- Gd3AlCrS7 (P1): r2SCAN elastic modulus c<sub>11</sub> 95.2 GPa, elastic modulus c<sub>12</sub> 47.9 GPa, elastic modulus c<sub>13</sub> 46.5 GPa, elastic modulus c<sub>22</sub> 112 GPa, elastic modulus c<sub>23</sub> 36.4 GPa, elastic modulus c<sub>33</sub> 112 GPa
- TmTiGe (P4/nmm, tetragonal): r2SCAN elastic modulus c<sub>11</sub> 155 GPa, elastic modulus c<sub>12</sub> 86.4 GPa, elastic modulus c<sub>13</sub> 51.7 GPa, elastic modulus c<sub>33</sub> 192 GPa, elastic modulus c<sub>44</sub> 63.8 GPa, elastic modulus c<sub>66</sub> 103 GPa
- Bi<sub>3</sub>O<sub>4</sub>F (P2/c, monoclinic): r2SCAN elastic modulus c<sub>44</sub> 9.8 GPa, elastic modulus c<sub>55</sub> 22.6 GPa, elastic modulus c<sub>66</sub> 18.9 GPa, elastic modulus c<sub>15</sub> 0.8 GPa, elastic modulus c<sub>25</sub> 5.9 GPa, elastic modulus c<sub>35</sub> -8.6 GPa
- C<sub>6</sub>H<sub>5</sub>IN<sub>2</sub>O<sub>2</sub> (P-1, triclinic): r2SCAN+rVV10 elastic modulus c<sub>45</sub> 6.1 GPa, elastic modulus c<sub>46</sub> -2.0 GPa, elastic modulus c<sub>56</sub> -4.8 GPa
- Nb<sub>5</sub>Ru (Cmmm, orthorhombic): r2SCAN elastic modulus c<sub>11</sub> 267 GPa, elastic modulus c<sub>12</sub> 192 GPa, elastic modulus c<sub>13</sub> 135 GPa, elastic modulus c<sub>22</sub> 283 GPa, elastic modulus c<sub>23</sub> 136 GPa, elastic modulus c<sub>33</sub> 333 GPa
- C7H6ClN5Zn (Cc): r2SCAN+rVV10 elastic modulus c<sub>11</sub> 27.0 GPa, elastic modulus c<sub>12</sub> 16.2 GPa, elastic modulus c<sub>13</sub> 15.3 GPa, elastic modulus c<sub>22</sub> 37.4 GPa, elastic modulus c<sub>23</sub> 14.1 GPa, elastic modulus c<sub>33</sub> 16.3 GPa
- Sc<sub>2</sub>Ni<sub>3</sub>Si<sub>5</sub> (Ibam, orthorhombic): r2SCAN elastic modulus c<sub>11</sub> 229 GPa, elastic modulus c<sub>12</sub> 136 GPa, elastic modulus c<sub>13</sub> 110 GPa, elastic modulus c<sub>22</sub> 239 GPa, elastic modulus c<sub>23</sub> 102 GPa, elastic modulus c<sub>33</sub> 217 GPa
- Ag<sub>5</sub>Al<sub>4</sub> (P-1, triclinic): r2SCAN elastic modulus c<sub>45</sub> -0.4 GPa, elastic modulus c<sub>46</sub> -11.0 GPa, elastic modulus c<sub>56</sub> 0.4 GPa
- SrTiPd<sub>2</sub> (P4/mmm, tetragonal): r2SCAN elastic modulus c<sub>11</sub> 125 GPa, elastic modulus c<sub>12</sub> 71.8 GPa, elastic modulus c<sub>13</sub> 57.1 GPa, elastic modulus c<sub>33</sub> 146 GPa, elastic modulus c<sub>44</sub> 27.8 GPa, elastic modulus c<sub>66</sub> 36.1 GPa
- C<sub>5</sub>H<sub>9</sub>NO<sub>6</sub>S (P-1, triclinic): r2SCAN+rVV10 elastic modulus c<sub>11</sub> 69.2 GPa, elastic modulus c<sub>12</sub> 7.8 GPa, elastic modulus c<sub>13</sub> 13.3 GPa, elastic modulus c<sub>22</sub> 25.5 GPa, elastic modulus c<sub>23</sub> 6.8 GPa, elastic modulus c<sub>33</sub> 32.7 GPa
- (C<sub>4</sub>H<sub>10</sub>N<sub>2</sub>)(C<sub>6</sub>H<sub>6</sub>O<sub>2</sub>) (P-1, triclinic): r2SCAN+rVV10 elastic modulus c<sub>24</sub> -0.2 GPa, elastic modulus c<sub>25</sub> -3.8 GPa, elastic modulus c<sub>26</sub> -5.1 GPa, elastic modulus c<sub>34</sub> 2.6 GPa, elastic modulus c<sub>35</sub> -1.3 GPa, elastic modulus c<sub>36</sub> -4.7 GPa
- PrCuCd (P-62m, hexagonal): r2SCAN elastic modulus c<sub>11</sub> 92.9 GPa, elastic modulus c<sub>12</sub> 48.4 GPa, elastic modulus c<sub>13</sub> 61.6 GPa, elastic modulus c<sub>33</sub> 83.1 GPa, elastic modulus c<sub>44</sub> 32.5 GPa
- Nb<sub>3</sub>TeI<sub>7</sub> (P3m1, trigonal): r2SCAN+rVV10 elastic modulus c<sub>11</sub> 89.1 GPa, elastic modulus c<sub>12</sub> 23.3 GPa, elastic modulus c<sub>13</sub> 8.1 GPa, elastic modulus c<sub>33</sub> 32.5 GPa, elastic modulus c<sub>44</sub> 8.7 GPa, elastic modulus c<sub>14</sub> 1.6 GPa
- Y<sub>4</sub>SnC<sub>2</sub>Bi (P-6m2, hexagonal): r2SCAN elastic modulus c<sub>11</sub> 151 GPa, elastic modulus c<sub>12</sub> 50.7 GPa, elastic modulus c<sub>13</sub> 49.9 GPa, elastic modulus c<sub>33</sub> 158 GPa, elastic modulus c<sub>44</sub> 46.9 GPa
- beta-CaAlF<sub>5</sub>: r2SCAN elastic modulus c<sub>11</sub> 85.1 GPa, elastic modulus c<sub>12</sub> 62.9 GPa, elastic modulus c<sub>13</sub> 43.0 GPa, elastic modulus c<sub>22</sub> 117 GPa, elastic modulus c<sub>23</sub> 43.6 GPa, elastic modulus c<sub>33</sub> 132 GPa
- Li<sub>2</sub>CdGe (Fm-3m, cubic): r2SCAN elastic modulus c<sub>11</sub> 48.3 GPa, elastic modulus c<sub>12</sub> 43.5 GPa, elastic modulus c<sub>44</sub> 45.7 GPa
- Sc6Ni7Al16 (Fm-3m): r2SCAN elastic modulus c<sub>11</sub> 211 GPa, elastic modulus c<sub>12</sub> 79.7 GPa, elastic modulus c<sub>44</sub> 94.8 GPa
- YSc<sub>2</sub>Pt (Cmcm, orthorhombic): r2SCAN elastic modulus c<sub>44</sub> 21.6 GPa, elastic modulus c<sub>55</sub> 32.8 GPa, elastic modulus c<sub>66</sub> 27.9 GPa
- C8H14N4O (P-1): r2SCAN+rVV10 elastic modulus c<sub>24</sub> 3.2 GPa, elastic modulus c<sub>25</sub> -4.0 GPa, elastic modulus c<sub>26</sub> -8.2 GPa, elastic modulus c<sub>34</sub> 0.0 GPa, elastic modulus c<sub>35</sub> 2.3 GPa, elastic modulus c<sub>36</sub> 2.0 GPa
- LaYAl<sub>2</sub> (Fm-3m, cubic): r2SCAN elastic modulus c<sub>11</sub> 78.3 GPa, elastic modulus c<sub>12</sub> 47.1 GPa, elastic modulus c<sub>44</sub> 62.8 GPa
- Nb4Rh3Ir (Pmmm): r2SCAN elastic modulus c<sub>44</sub> 113 GPa, elastic modulus c<sub>55</sub> 32.3 GPa, elastic modulus c<sub>66</sub> 116 GPa
- Ni<sub>2</sub>PtSe<sub>4</sub> (P-1, triclinic): r2SCAN elastic modulus c<sub>24</sub> -16.7 GPa, elastic modulus c<sub>25</sub> -0.4 GPa, elastic modulus c<sub>26</sub> -17.2 GPa, elastic modulus c<sub>34</sub> -2.9 GPa, elastic modulus c<sub>35</sub> 22.2 GPa, elastic modulus c<sub>36</sub> 0.8 GPa
- Sr<sub>8</sub>Ca<sub>2</sub>La (C2/m, monoclinic): r2SCAN elastic modulus c<sub>44</sub> 12.2 GPa, elastic modulus c<sub>55</sub> 4.5 GPa, elastic modulus c<sub>66</sub> 13.4 GPa, elastic modulus c<sub>15</sub> -3.5 GPa, elastic modulus c<sub>25</sub> -0.2 GPa, elastic modulus c<sub>35</sub> 3.6 GPa
- Sc<sub>2</sub>TiZn (P4/mmm, tetragonal): r2SCAN elastic modulus c<sub>11</sub> 130 GPa, elastic modulus c<sub>12</sub> 30.8 GPa, elastic modulus c<sub>13</sub> 62.3 GPa, elastic modulus c<sub>33</sub> 103 GPa, elastic modulus c<sub>44</sub> 72.8 GPa, elastic modulus c<sub>66</sub> 41.4 GPa